Calculated properties

crystal	space group	method	result
CoNiSb6	C2/m	r2SCAN meta-GGA	occupation n_5p per Sb atom 3.3; centroid of the occupied Sb 5p PDOS (E$_F$ = 0) -3.63 eV
C$_7$H$_7$LiO$_4$	P2$_1$/c, #14	r2SCAN+rVV10	occupation n_1s per H atom 0.6; barycentre of the filled part of the H 1s band referenced to the valence band edge E$_v$ -6.27 eV; occupation n_2p per C atom 2.7; barycentre of the filled part of the C 2p band referenced to the valence band edge E$_v$ -4.78 eV; occupation n_2p per O atom 4.8; barycentre of the filled part of the O 2p band referenced to the valence band edge E$_v$ -4.11 eV
gasparite-(Ce) (cerium(III) arsenate)	-	r2SCAN+U	occupation n_4p per As atom 1.2; barycentre of the filled part of the As 4p band referenced to the valence band edge E$_v$ -6.86 eV; occupation n_2p per O atom 4.9; barycentre of the filled part of the O 2p band referenced to the valence band edge E$_v$ -4.54 eV
InZrRu$_2$	P4/mmm, #123	r2SCAN meta-GGA	occupation n_5p per In atom 2.2; centroid of the occupied In 5p PDOS (E$_F$ = 0) -3.02 eV
InAg$_2$PtLa$_4$	R$\bar{3}$m, #166	r2SCAN meta-GGA	occupation n_4d per Ag atom 9.7; centroid of the occupied Ag 4d PDOS (E$_F$ = 0) -5.09 eV; occupation n_5s per In atom 1.2; centroid of the occupied In 5s PDOS (E$_F$ = 0) -5.37 eV; occupation n_5p per In atom 2.2; centroid of the occupied In 5p PDOS (E$_F$ = 0) -1.38 eV
AlMnFe$_2$	P4/mmm, #123	r2SCAN meta-GGA	occupation n_3d per Fe atom 6.8; centroid of the occupied Fe 3d PDOS (E$_F$ = 0) -2.46 eV; occupation n_3d per Mn atom 5.8; centroid of the occupied Mn 3d PDOS (E$_F$ = 0) -2.28 eV; occupation n_3p per Al atom 2.6; centroid of the occupied Al 3p PDOS (E$_F$ = 0) -3.70 eV
Y$_2$CeCaN$_4$	P2/m, #10	r2SCAN meta-GGA	occupation n_2p per N atom 4.2; barycentre of the filled part of the N 2p band referenced to the valence band edge E$_v$ -1.47 eV
Sn$_6$AgNi	R$\bar{3}$, #148	r2SCAN meta-GGA	occupation n_3d per Ni atom 8.9; centroid of the occupied Ni 3d PDOS (E$_F$ = 0) -2.23 eV; occupation n_4d per Ag atom 9.8; centroid of the occupied Ag 4d PDOS (E$_F$ = 0) -5.13 eV; occupation n_5s per Sn atom 1.6; centroid of the occupied Sn 5s PDOS (E$_F$ = 0) -6.88 eV